We ran PBE+D3(BJ) on monoclinic HfSnCl8 (P2) and found that its formation energy per atom is -1.48 eV per atom.

When orthorhombic RbIF8 (Amm2) is calculated with r2SCAN meta-GGA, the formation energy per atom is -1.78 eV per atom.

When tetragonal La2NiIrSi6 (P4mm) is calculated with r2SCAN+rVV10, the formation energy per atom is -0.79 eV per atom.

When 2H-SiGe is calculated with SevenNet-l3i5 (machine-learned potential), the formation energy per atom is 0.04 eV per atom.

When Mg2RuH6 (C2/m) is calculated with r2SCAN meta-GGA, the formation energy per atom is -0.40 eV per atom.

When tetragonal WNbGeSi3 (P4mm) is calculated with GGA-PBE, the formation energy per atom is -0.33 eV per atom.

When cubic perovskite SrPdH3 is calculated with GGA-PBE, the formation energy per atom is -0.51 eV per atom.

We ran r2SCAN meta-GGA on hexagonal BaSrZn2Sn2 (P-6m2) and found that its formation energy per atom is -0.60 eV per atom.

When tetragonal TiPtCoAl (P4mm) is calculated with GGA-PBE, the formation energy per atom is -0.70 eV per atom.

When monoclinic LiSi2BO6 (C2) is calculated with r2SCAN+rVV10, the formation energy per atom is -2.85 eV per atom.

We ran r2SCAN+rVV10 on orthorhombic Cs2HgPb (Cmcm) and found that its formation energy per atom is -0.33 eV per atom.

We ran r2SCAN meta-GGA on tetragonal Sc2PtAu (P4/mmm) and found that its formation energy per atom is -1.07 eV per atom.

We ran HSE06 hybrid DFT on LiSrBi (F-43m) and found that its formation energy per atom is -0.81 eV per atom.

When TaIrZn (P63/mmc) is calculated with GGA-PBE, the formation energy per atom is -0.34 eV per atom.

When hexagonal NpZrB4 (P6/mmm) is calculated with r2SCAN meta-GGA, the formation energy per atom is -0.80 eV per atom.

When orthorhombic VNbCN (Pmm2) is calculated with MACE-MPA-0 (machine-learned potential), the formation energy per atom is -0.58 eV per atom.

We ran r2SCAN meta-GGA on gamma-MoC (P-6m2) and found that its formation energy per atom is -0.14 eV per atom. In experiments on it, the formation enthalpy is -8.4 kJ/mol (simple hexagonal, 298 K).

We ran r2SCAN+rVV10 on tetragonal ZrTiFe2Sb2 (P-4m2) and found that its formation energy per atom is -0.39 eV per atom.

When cubic NaTl2Sn (Fm-3m) is calculated with r2SCAN meta-GGA, the formation energy per atom is -0.09 eV per atom.

When hexagonal BaTlP (P63/mmc) is calculated with r2SCAN+rVV10, the formation energy per atom is -0.67 eV per atom.

When MgGe3O6 (R-3) is calculated with r2SCAN meta-GGA, the formation energy per atom is -1.94 eV per atom.

We ran HSE06 hybrid DFT on trigonal LiMgAlF6 (P312) and found that its formation energy per atom is -3.55 eV per atom.

When B19 TiPd (Pmma) is calculated with GGA-PBE, the formation energy per atom is -0.54 eV per atom.

We ran r2SCAN+D3 on NCl5 (R3m) and found that its formation energy per atom is 0.19 eV per atom.

We ran r2SCAN meta-GGA on Be2MnO3 (Cc) and found that its formation energy per atom is -2.52 eV per atom.

When Ba2Ge2VO7Cl (P4bm) is calculated with r2SCAN+U, the formation energy per atom is -2.52 eV per atom.

We ran r2SCAN meta-GGA on tetragonal LuVGe (I4/mmm) and found that its formation energy per atom is -0.68 eV per atom.

When BiTe2 (C2/m) is calculated with r2SCAN+rVV10, the formation energy per atom is -0.16 eV per atom.

When rhombohedral PbInTe2 (R-3m) is calculated with GGA-PBE, the formation energy per atom is -0.32 eV per atom.

When orthorhombic Mg(N3)2 (Ama2) is calculated with r2SCAN meta-GGA, the formation energy per atom is 0.09 eV per atom.

When rhombohedral Cs3Au3As2 (R-3m) is calculated with GGA-PBE, the formation energy per atom is -0.52 eV per atom.

When Rb4ZrS4 (P-421c) is calculated with GGA-PBE, the formation energy per atom is -1.37 eV per atom.